[r²SCAN+rVV10] C24H16Cl4I2N4O4Ru2 in #2: mean Bader basin volume (N) = 11.7 Å³, mean Bader basin volume (H) = 6.3 Å³, mean Bader basin volume (Ru) = 12.9 Å³, mean Bader basin volume (C) = 10.3 Å³, mean Bader basin volume (O) = 20.9 Å³, mean Bader basin volume (I) = 46.5 Å³
[DFT (r2SCAN)] ordered Ba0.75Sr0.25F2 in #139 (remark: without LO-TO splitting): highest zone-center phonon = 327 cm-1
[PET-OMat-S (machine-learned potential)] NpSi3 in #123: volume = 16.1 Å³/atom
[r²SCAN+rVV10] MnN2Cl2 in C2/m: mean spins with what they induce (Mn) = 5 μB
[hybrid DFT (HSE06)] RbScPb in P4/nmm: calculated least direct gap = 1.14 eV, calculated band gap with spin-orbit coupling = 0.98 eV, calculated least direct gap with spin-orbit coupling = 0.98 eV
[DFT (r2SCAN)] MoPd4Au in #47: absorption of a small sphere in water (400 to 700 nm) = 9.1 μm²/μm³, absorption of a small sphere in water (700 to 1350 nm) = 3.0 μm²/μm³
[r²SCAN+D3(BJ)-ATM] Ta3HfO8 in #139: density of states within about 0.4 eV of the Fermi level = 0.925 states/eV per atom
[DFT (r2SCAN)] Hf2MnSi2 in #12: mean Bader charge (Hf) = 1.40 e, mean Bader charge (Mn) = -0.06 e, mean Bader charge (Si) = -1.37 e
[r²SCAN+rVV10] CrVS4 in C2: other spins edge below the valence band top = 0.16 eV, other spins edge above the conduction band bottom = 0.04 eV
[hybrid DFT (HSE06)] Sr2RhIrN2 in #47: calculated band gap with spin-orbit coupling = 0.00 eV
[DFT (r2SCAN)] Sr2PdPt4As3 in #115: states at Fermi level with spin-orbit coupling = 0.47 per eV per atom
[r²SCAN+U with the gap of HSE06, with independent particles] CrTiO4(SO4) in P3: film's extinction coefficient k at 365 nm = 0.14, film's refractive index n at 365 nm = 2.65